DFT results

With r2SCAN+rVV10 shifted to the HSE06 gap, we obtain for Rb2LaNpS4 in P2/m a n(589 nm, E ⊥ ab) of 2.20, a RI at 589 nm (along b) of 2.54 and a refractive index n along [100] at λ = 589 nm of 2.86. Calculations on Cu2MnSiS4 in #121 (temperature: 300 K) with DFT (r2SCAN) yield a median free path of the heat carriers of 130 nm, a median group velocity of heat-carrying phonons of 2.7 km s⁻¹ and a median lifetime of heat-carrying phonons of 40 ps. With r2SCAN+rVV10 with HSE06 band edges, we obtain for tetragonal BaSrTi2O6(110) [perovskite (100)] with a cubic Ir(100) overlayer (remark: this method failed a lab check: a barrier's change between two metals on one substrate) an n-type SBH of 0.53 eV and a p-type SBH of 2.78 eV. With DFT (r2SCAN), we obtain for intermetallic Ta2Ni3Rh3 in #47 a ρ × λ (worst axis) of 28.2 ×10⁻¹⁶ Ω m². With DFT (r2SCAN), we obtain for La3Si2O8Cl in #15 (temperature: 300 K) a lattice contribution to the thermal conductivity parallel to a of 1.4 W/(m·K), a κL along b of 1.5 W/(m·K) and a lattice thermal conductivity along [001] of 1.8 W/(m·K). Calculations on antiperovskite Mn3SnN with DFT (r2SCAN) yield a stiffness coefficient c11 of 154 GPa, a stiffness coefficient c12 of 58.5 GPa and a stiffness coefficient c44 of 69.4 GPa. Calculations on intermetallic Fe3Pt13 in #38 with DFT (r2SCAN) yield a formation enthalpy of -0.15 eV atom⁻¹. With DFT (r2SCAN), we obtain for Ni5GeSb in #123 a ħω_p (intraband, unscreened) of 3.62 eV, a smallest principal value of unscreened ħω_p of 3.52 eV, a lowest bulk plasmon energy of 16.95 eV, a plasmonic FOM (−Re ε/Im ε) at 633 nm of 0.21, a solar absorptance αs (opaque) of 40 % and a visible light transmission (VLT) through a 10 nm film of 28 %. Calculations on the (010) surface of MgCd3S3Se in Cm (6.2 Å film) with DFT (PBEsol) yield a VBM depth below vacuum of 5.92 eV. Calculations on the (010) surface of UO3 (uranyl oxide) in #62 with DFT (r2SCAN) yield a VBM depth below vacuum of 7.23 eV. Calculations on Ba2WS5 in I4mm with r2SCAN+rVV10 yield an n-type DOS effective mass of 1.0 m0, a conduction-band effective DOS at 300 K of 2.6e+19 cm^-3, an energy separation to the next conduction band of 1.28 eV, a mh of 0.83 m0, a hole density-of-states effective mass of 0.98 m0 and an effective density of states in the valence band at 300 K of 2.4e+19 cm^-3. With r2SCAN+rVV10, we obtain for cubic Na2S(110) on top of cubic BaS(100) a work of separation of 0.685 J m-2, a minimum interfacial distance of 2.83 Å and an interface dipole potential step ΔV of 0.487 eV. Calculations on Tl3Sm2HoTe6 (thallium samarium holmium telluride) in #12 with r2SCAN+rVV10 yield an energy offset between the first and second valence bands of 0.91 eV. Calculations on C20H17GeN in P-1 with r2SCAN + SOC yield a valence-band spin splitting Δv of 0.00 meV, a linear spin-splitting coefficient for holes of 0.00 eV Å, a conduction-band spin splitting of 0.00 meV and a conduction-band spin-splitting constant α of 0.00 eV Å. With DFT (r2SCAN), we obtain for Hf4As8O27 in #1 an EST (electron) of 1.59 eV, a self-trapped electron level depth of 3.05 eV and a small electron polaron binding energy on a metal or metalloid site of 1.59 eV. With DFT (r2SCAN), we obtain for Sc4Ti2C3S3 in #15 a normalized first moment of the occupied S 3p projected density of states about EF of -4.52 eV. With DFT (r2SCAN), we obtain for intermetallic Ca2RhZn in #11 a free-carrier plasma frequency of 3.54 eV, an RMS Fermi velocity of 5.62 ×10⁵ m/s, a ρλ of 23.6 ×10⁻¹⁶ Ω m², a minimum plasma energy ħω_p of 2.63 eV, a maximum plasma frequency of 4.19 eV and a ρλ product along the best axis of 17.1 ×10⁻¹⁶ Ω m². With DFT (r2SCAN), we obtain for K4Mo2O6S2·3H2O in #15 a shortest O–H distance of 0.97 Å, a shortest Mo–O distance of 1.75 Å, a shortest Mo–S distance of 2.24 Å and a shortest K–O distance of 2.71 Å. Calculations on Ni3Pt4B2 (nickel platinum boride) in #12 with DFT (r2SCAN) yield a formation enthalpy of -0.13 eV atom⁻¹. Calculations on N on P's site in B6P in R-3m with r2SCAN with HSE06 band edges yield a ZPL energy for hole capture by the -1 charge state of 2.15 eV, a Franck–Condon relaxation energy on hole trapping by the -1 charge state of 0.59 eV, an average phonon energy ⟨ħω⟩ for hole trapping at a defect of charge -1 of 42 meV, a lower-bound Huang-Rhys factor for capture of a hole by the defect with charge -1 of 14.2, a ΔEb (classical, nonradiative hole capture, q = -1) of 1.02 eV and a luminescence band maximum for radiative capture of a hole by the defect with charge -1 of 1.56 eV. Calculations on C16H20CoO10 in #2 with r2SCAN+rVV10 (remark: without LO-TO splitting) yield a top zone-centre optical mode of 3568 cm^-1. Calculations on RbGd(SO4)2 in #13 with DFT (r2SCAN) yield a Curie–Weiss θ of -0.029 K. Calculations on CaAu2S2 (calcium gold sulfide) in #141 with r2SCAN shifted to the HSE06 gap yield a calculated E_onset − Eg of 0.04 eV, a direct absorption edge (α = 10 μm⁻¹) of 2.66 eV, a linear absorption coefficient (direct transitions, 589 nm) of 0.72 per μm and an ideal solar conversion efficiency of a 0.5 micron thick PV cell without phonon-assisted absorption of 19.5 %. With r2SCAN with HSE06 band edges, we obtain for a native N interstitial in Be2PN3 in #36 a luminescence band width at 300 K for capture of an electron by the defect with charge 0 of 0.79 eV. With r2SCAN+rVV10, we obtain for LaYSbTe in #160 a principal EFG component Vzz at the Sb site of 1.38 ×10²¹ V/m², an antimony electric field gradient (EFG) asymmetry parameter of 0.00, a magnitude of CQ(Sb) of 18.2 MHz, a max. NQR freq. (Sb) of 5.45 MHz, a principal EFG component Vzz at the Te site of -1.99 ×10²¹ V/m² and a tellurium electric field gradient (EFG) asymmetry parameter of 0.00. With r2SCAN+rVV10, we obtain for K3ErY2Se6 (potassium erbium yttrium selenide) in #12 an atomic volume of 28.3 Å^3/atom. With DFT (r2SCAN), we obtain for Zr2AgIn in P4/mmm a compression modulus of 106 GPa. With DFT (r2SCAN), we obtain for WMn4Ru in F-43m an ε″ (interband, 0.5 eV) of 72, an ε″ (interband, 0.75 eV) of 58, an ε″ (interband, 1 eV) of 54, an ε″ (interband, 1.25 eV) of 57, an ε″ (interband, 1.5 eV) of 54 and an ε″ (interband, 2 eV) of 38. With DFT (r2SCAN), we obtain for intermetallic Sc4Ru2CuGa in #166 a principal EFG component Vzz at the Cu site of 0.21 ×10²¹ V/m², a copper electric field gradient (EFG) asymmetry parameter of 0.00, a magnitude of CQ(Cu) of 1.13 MHz, a max. NQR freq. (Cu) of 0.565 MHz, a principal EFG component Vzz at the Ga site of -0.24 ×10²¹ V/m² and a gallium electric field gradient (EFG) asymmetry parameter of 0.00. Calculations on Cs3EuF7 (cesium europium fluoride) in #8 with DFT (r2SCAN) yield an effective hole mass along the ab-plane normal of 5.1 m0 and a hole effective mass along the b axis of 42 m0. With r2SCAN+rVV10, we obtain for amorphous B65Na35 oxide (remark: a learned potential made the glass) a mean Born charge of B of 2.06 e, a mean Born charge of Na of 1.08 e and a mean Born charge of O of -1.49 e. Calculations on intermetallic Mg2Ag2Bi in #127 with DFT (r2SCAN) yield a spectral extent of optical hyperbolicity of 0.00 eV and an average interband ε₂ between 800 and 2500 nm of 41.